First-principles data

- monoclinic Cs2SnZn2Te4 in C2/m: PET-MAD-S 1.6 (machine-learned potential) cell volume V 651.6 Å³, number of atoms in the cell 18, volume per atom 36.20 Å³
- trigonal RbInSnBr6 in P312: MACE-MPA-0 (machine-learned potential) cell volume V (Z = 1) 376.3 Å³, volume per atom 41.81 Å³
- monoclinic Cs2Rb3IrO6 in C2/m: r2SCAN meta-GGA cell volume V 492.2 Å³, number of formula units Z 2, volume per atom 20.51 Å³
- orthorhombic TiNbCu2 in Pmm2: DFT (PBE) cell volume V (4 atoms) 59.41 Å³
- orthorhombic CsZnAs in Cmce: r2SCAN+rVV10 cell volume V (24 atoms) 764.4 Å³, volume per atom 31.85 Å³
- monoclinic Na2PbGe2Te4 in C2/m: r2SCAN meta-GGA cell volume V (Z = 2) 541.6 Å³
- GaClBrI in P21/m: HSE06+D3 cell volume V (8 atoms) 322.1 Å³
- monoclinic Hf3ZrN in Cm: r2SCAN meta-GGA cell volume V 376.4 Å³, number of atoms in the cell 20
- tetragonal CaMg3Zn12Se16 in I-4m2: r2SCANh cell volume V 1539 Å³, number of atoms in the cell 64
- monoclinic Ta2P2TeSe in C2: PET-MAD-S 1.6 (machine-learned potential) cell volume V (12 atoms) 222.9 Å³, volume per atom 18.58 Å³
- tetragonal NbS in I4_1md: DFT-LDA cell volume V 119.2 Å³, number of formula units Z 4
- orthorhombic Zr3TiSe8 in Immm: HSE06 hybrid DFT cell volume V (48 atoms) 1224 Å³
- Co2Ni3Si10 in Immm: GFN1-xTB (tight binding) cell volume V (30 atoms) 429.9 Å³, volume per atom 14.33 Å³
- hexagonal LiClO4·3H2O in P6_3mc: r2SCAN+D4 cell volume V 264.6 Å³, number of atoms in the cell 30
- RuGe in Pm-3m: PET-OMat-S (machine-learned potential) cell volume V 27.97 Å³, number of atoms in the cell 2
- tetragonal ScTaGe in P4/nmm: r2SCAN meta-GGA cell volume V (6 atoms) 113.6 Å³